* Sc$_3$Au$_4$Ga$_2$ (Amm2, no. 38): r2SCAN total magnetic moment per atom 0.0 μB/atom
* perovskite RbVF$_3$: PBE total magnetic moment per atom 0.0 μB/atom
* cubic RbMnCl$_3$: r²SCAN+U+rVV10 total magnetic moment per atom 0.0 μB/atom
* CdBrF (Imma, no. 74): r2SCAN total magnetic moment per atom 0.0 μB/atom
* BiCdO$_2$Cl (C2/m, no. 12): r²SCAN+rVV10 total magnetic moment per atom 0.0 μB/atom
* MgPdSn (Pnma, no. 62): r2SCAN total magnetic moment per atom 0.0 μB/atom
* ThUO$_2$N$_2$ (R$\bar{3}$m, no. 166): r²SCAN+rVV10 total magnetic moment per atom 0.0 μB/atom
* Rb2GeS3 (C2/m): r2SCAN total magnetic moment per atom 0.0 μB/atom
* CICl3 (R3m): r²SCAN+D4 total magnetic moment per atom 0.0 μB/atom
* La$_2$Ni$_2$O$_5$ (C2/c, no. 15): r²SCAN+U total magnetic moment per atom 0.0 μB/atom
* Ce$_3$BC$_3$ (P4/mmm, no. 123): r2SCAN total magnetic moment per atom 0.0 μB/atom
* alpha-FeO(OH): r²SCAN+rVV10 total magnetic moment per atom 0.0 μB/atom
* AgSn$_3$SbTe$_5$ (P3m1, no. 156): r²SCAN+rVV10 total magnetic moment per atom 0.0 μB/atom
* Li$_3$AlF$_6$ (Pna2$_1$, no. 33): r2SCAN total magnetic moment per atom 0.0 μB/atom
* KMo$_2$F$_7$ (C2, no. 5): r²SCAN+U total magnetic moment per atom 0.0 μB/atom
* CaICl$_2$ (P2/m, no. 10): r²SCAN+rVV10 total magnetic moment per atom 0.0 μB/atom
* AgNO3 (Ama2): r2SCAN total magnetic moment per atom 0.0 μB/atom
* TiCu4Ag (F-43m): PBE total magnetic moment per atom 0.0 μB/atom
* YPd2Cu3 (Imm2): r2SCAN total magnetic moment per atom 0.0 μB/atom
* Mg$_2$BeAsN (P4/mmm, no. 123): r2SCAN total magnetic moment per atom 0.0 μB/atom
* BiO$_2$ (P4$_2$/mnm, no. 136): r2SCAN total magnetic moment per atom 0.0 μB/atom
* Rb2TlSn3F9 (P3c1): r2SCAN total magnetic moment per atom 0.0 μB/atom
* Ni5PdGaTe2 (I4mm): r2SCAN (remark: the magnetic order is undecided) total magnetic moment per atom 0.0 μB/atom
* La2Cu (I4/mcm): r2SCAN (remark: the magnetic order is undecided) total magnetic moment per atom 0.2 μB/atom